Calculated properties

- TiSeTe (P-3m1): r2SCAN+rVV10 conventional cell volume 147.0 Å³, number of formula units Z 2
- BaSc2ZrO6 (R32): DFT-PBEsol conventional cell volume (hexagonal axes, 30 atoms) 392.4 Å³
- half-Heusler CoTiSb: DFT-r2SCAN conventional cell volume 200.5 Å³, number of atoms in the cell 12
- intermetallic PtPb2 (I4/mcm): DFT-r2SCAN conventional cell volume (12 atoms) 286.1 Å³
- ThKP3O10 (P2_12_12_1): DFT-r2SCAN conventional cell volume 847.8 Å³, number of formula units Z 4
- Zr2AuAg (Pmma): PET-OMAD-S (machine-learned potential) conventional cell volume (8 atoms) 154.5 Å³
- RaAs (radium arsenide) (P-62m): r2SCAN+rVV10 conventional cell volume 465.7 Å³, number of formula units Z 6, volume per atom 38.81 Å³
- MgScS2 (magnesium scandium sulfide) (R-3m): r2SCAN+D3(BJ)-ATM conventional cell volume (hexagonal axes) 209.2 Å³, number of atoms in the cell 12
- intermetallic CaSn2Bi (P4/mmm): MACE-MPA-0 (machine-learned potential) conventional cell volume 115.3 Å³, number of formula units Z 1, volume per atom 28.82 Å³
- intermetallic Ca3Au7Sn4 (Imm2): DFT-r2SCAN conventional cell volume (Z = 2) 629.2 Å³
- K2In2Fe2O7 (P-31m): PBE+U conventional cell volume 187.5 Å³, number of formula units Z 1, volume per atom 14.42 Å³
- intermetallic IrNiCu (Fmm2): DFT-PBE conventional cell volume 155.9 Å³, number of atoms in the cell 12
- intermetallic FeBe3Al2 (R-3m): DFT-r2SCAN conventional cell volume (hexagonal axes) 185.6 Å³, number of atoms in the cell 18, volume per atom 10.31 Å³
- costibite CoSbS (Pmn21): DFT-PBEsol conventional cell volume (6 atoms) 98.62 Å³
- intermetallic FeCo2Pd (P4/mmm): PET-OMat-S (machine-learned potential) conventional cell volume (4 atoms) 49.36 Å³
- Ga3Al2N3As2 (R3m): rev-vdW-DF2 conventional cell volume (hexagonal axes) 474.6 Å³, number of atoms in the cell 30, volume per atom 15.82 Å³